Calculated properties

- Ag<sub>2</sub>FeS<sub>4</sub>Sn (space group Fmm2): PBEsol volume of the conventional unit cell 698.1 Å³, number of formula units Z 4